Calculated properties

Within r2SCAN+rVV10, Fr2NaPuCl6 (space group Fm-3m) is found to have an energy above the hull (EAH) of 0.0 meV atom⁻¹ and a calculated density of 4.84 g cm⁻³.

MgHf2Ag (space group P4mm) was studied in DFT-r2SCAN, where its ε2^inter(3 eV) equals 13 and its ε2^inter(5 eV) equals 5.6.

Within r2SCAN + SOC, electrons in the conduction band of cubic Nb-Pt-Ga compound NbPtGa (space group F4̄3m, no. 216) (remark: The undoped crystal's own electrons and holes change the coefficient by 10 μV/K or more up to 10¹⁸ per cm³ at 600 K and up to 10¹⁹ at 900 K, and the second set's often at heavier doping and lower temperature too. Those values hang on the gap, and on giving electrons and holes the same relaxation time. HSE06 gives these bands a gap of 0.92 eV) is found to have a highest power factor normalised by the relaxation time at 300 K of 7.7 ×10¹⁰ W/(m K² s), a highest power factor normalised by the relaxation time at 600 K of 20 ×10¹⁰ W/(m K² s) and a highest power factor normalised by the relaxation time at 900 K of 37 ×10¹⁰ W/(m K² s).

Within DFT-r2SCAN, Mg3BeTe4 (space group Pmn21) is found to have an incompressibility of 42 GPa.

monoclinic Tl₃LaNp₂S₆ (thallium lanthanum neptunium sulfide) (space group C2/m, no. 12) was studied in r2SCAN+rVV10, where its calculated smallest valence-to-conduction band separation at the same k-point equals 1.42 eV and its calculated Eg^SOC equals 1.12 eV.

monoclinic ZrSi₃S₈ (space group C2/m, no. 12) was studied in HSE06+D3(BJ) (remark: doubtful: it includes the strain energy of another functional's geometry), where its relative energy E_rel (reference: P3̄m1 ordering) equals 0.742 meV atom⁻¹.

CaPb2O5 (space group C2/c) was studied in DFT-HSE06, where its calculated direct gap Eg,dir equals 1.681 eV.

CeCuAl3 (space group I4mm) was studied in DFT-r2SCAN, where its magnetization M equals 0.0 Bohr magnetons per atom.

Within r2SCAN+rVV10, Cs4AgAuAs2 (space group C2/m) is found to have an arsenic 4s occupation number per atom of 1.8, a VBM-referenced center of mass of the occupied As 4s partial DOS of -9.85 eV, an arsenic 4p occupation number per atom of 4.5 and a VBM-referenced center of mass of the occupied As 4p partial DOS of -1.38 eV.

Within DFT-HSE06, tetragonal PaCs₂Br₅Cl (space group I4mm, no. 107) is found to have a calculated energy band gap of 3.3 eV.

Within DFT-HSE06, orthorhombic La₂NiZrS₅ (lanthanum nickel zirconium sulfide) (space group Cmc2₁, no. 36) is found to have a calculated smallest valence-to-conduction band separation at the same k-point of 0.47 eV, a calculated Eg^SOC of 0.48 eV and a calculated spin-orbit-corrected direct band-gap energy of 0.48 eV.

Within DFT-r2SCAN, cubic SrBa₂SeO₆ (space group Fm3̄m, no. 225) (at 300 K) is found to have a median free path of the heat carriers of 5.8 nm, a median group velocity of heat-carrying phonons of 2.4 km/s and a median heat-carrier lifetime of 3.7 ps.

Within r2SCAN with HSE06 band edges, crystalline Ru₃Ni on top of amorphous HfSiO₄, with 2 interfacial O atoms per nm² (remark: a learned potential made the glass; doubtful) is found to have a hole Schottky barrier of 3.522 eV.

Sulfur on the arsenic site next to sulfur on the arsenic site in GaAs (gallium arsenide) was studied in DFT-HSE06 (remark: the host may rearrange around S_As–S_As(0)), where its metastable E(+1/0) - E_VBM equals 0.69 eV and its metastable E_CBM - E(+1/0) equals 0.66 eV.

Within r2SCAN + SOC, p-type conduction in rhombohedral K₂ZrI₆O₁₈ (space group R3̄, no. 148) is found to have a highest power factor normalised by the relaxation time at 300 K of 5.6 ×10¹⁰ W/(m K² s), a highest power factor normalised by the relaxation time at 600 K of 7.0 ×10¹⁰ W/(m K² s) and a highest power factor normalised by the relaxation time at 900 K of 7.8 ×10¹⁰ W/(m K² s).

Within DFT-r2SCAN, tetragonal Sr-Rh-Ir-Sn compound Sr₂RhIr₃Sn₄ (space group P4̄m2, no. 115) is found to have an incompressibility of 112 GPa.

Within HSE06 + SOC, electrons in the conduction band of trigonal Ga₂Ba₃Ge₄O₁₄ (space group P321, no. 150) is found to have a S (600 K, doping 1e+18 cm⁻³) of -456 μV K⁻¹, a S (600 K, doping 1e+19 cm⁻³) of -262 μV K⁻¹ and a S (600 K, doping 1e+20 cm⁻³) of -100 μV K⁻¹.

Within r2SCAN+rVV10, monoclinic Tl₄GeSe₄ (space group C2/c, no. 15) is found to have a zz component of the Ge electric-field-gradient tensor in its principal axis system of 1.50 ×10²¹ V/m², a ηQ(Ge) of 0.54, a magnitude of the Ge quadrupole coupling constant of 7.12 MHz and a position of the highest-frequency peak in the germanium NQR spectrum of 1.16 MHz.

Within DFT-r2SCAN, orthorhombic MgLiPO₄ (space group Pnma, no. 62) (at 300 K) is found to have an a-axis lattice thermal conductivity of a single 100 nm grain of 3.5 W/m·K, an intragrain lattice thermal conductivity along b for a grain size of 100 nm of 4.9 W/m·K and a lattice thermal conductivity κL of an individual 100 nm crystallite along the c axis of 4.4 W/m·K.

Within r2SCAN+U, a statistically disordered mixed crystal of NiₓMg₁₋ₓTiO₃ (x = 0.75) (space group R3̄, no. 148) is found to have a calculated density of 4.77 g cm⁻³ and an excess volume over the linear Vegard interpolation between end members of 0.0 %.

Within r2SCAN+rVV10, monoclinic HgZr₂I₄ (mercury zirconium iodide) (space group C2/m, no. 12) is found to have a calculated energy band gap of 0.4 eV.

rhombohedral ordered SnSe₁.₇₅S₀.₂₅ (space group R3m, no. 160) was studied in mBEEF, where its hole effective mass mh* harmonically averaged over directions equals 0.790 m_0 and its formation energy referenced to the Fd3̄m phases of SnS₂ and SnSe₂ equals 2.454 meV atom⁻¹.

Within HSE12, tetragonal V₃Ta₂WC₆ (vanadium tantalum tungsten carbide) (space group P4mm, no. 99) is found to have a density of electronic states g(E) within roughly 0.4 eV on either side of the Fermi level of 0.305 states/eV per atom.

Within r2SCAN+rVV10, rhombohedral GdInTe₂ (gadolinium indium telluride) (space group R3̄m, no. 166) is found to have an energy above the hull (EAH) of 20 meV atom⁻¹, a cohesive energy Ec of 4.11 eV atom⁻¹, a calculated density of 6.49 g cm⁻³ and a formation energy per atom including spin-orbit coupling of -1.110 eV atom⁻¹.

orthorhombic Zn₃FeO₄ (zinc iron oxide) (space group Amm2, no. 38) was studied in r2SCAN+U, where its magnetization M equals 0.0 Bohr magnetons per atom.

Within DFT-r2SCAN, trigonal TaWC (tantalum tungsten carbide) (space group P3m1, no. 156) is found to have a ρλ product along the least favorable axis of 11.6 ×10⁻¹⁶ Ω m².

Within DFT-HSE06, B7AsP6 (space group P3m1) is found to have a calculated energy band gap of 1.4 eV.

Within r2SCAN+rVV10, Ta3WTe2S6 (space group Imm2) is found to have an average Ta Bader charge of 1.63 e, an average W Bader charge of 1.46 e, an average Te Bader charge of -0.40 e and an average S Bader charge of -0.92 e.

O on As's site in ZnAs2 (space group P21/c) (site 4e at 0.07 0.74 0.89) was studied in r2SCAN with HSE06 band edges, where its E_ZPL (electron capture, initial charge 0) equals 0.56 eV, its E_rel (e⁻ capture at q = 0) equals 0.52 eV, its mean energy of the phonons coupled to electron capture by a center of charge 0 equals 12 meV, its lower bound on the Huang–Rhys factor S for electron capture in charge state 0 equals 41.5 and its classical activation energy for non-radiative electron capture by a centre of charge 0 equals 0.00 eV.

Within r2SCAN shifted to the HSE06 gap, monoclinic RbSrSiO₄H (space group P2₁, no. 4) is found to have a refractive index in the long-wavelength limit of 1.62, a high-frequency relative permittivity of 2.63, a refractive index at 589 nm of 1.64, a long-wavelength birefringence of 0.009, a birefringence at a wavelength of 589 nm of 0.009 and an Abbe number of 65.

A (010)-oriented surface of monoclinic LiFeAl₂O₆ (lithium iron aluminum oxide) (space group C2/m, no. 12) (16.8 Å film) was studied in DFT-PBEsol (remark: not the ground state), where its maximum local spin moment equals 2.314 Bohr magnetons.

Within DFT-r2SCAN, tetragonal AuInS₂ (gold indium sulfide) (space group P4₂/m, no. 84) is found to have a shear modulus (VRH average) of 5.88 GPa, an E_VRH of 14.82 GPa, a C11 of 12.27 GPa, a C12 of 3.23 GPa and a C13 of 5.85 GPa.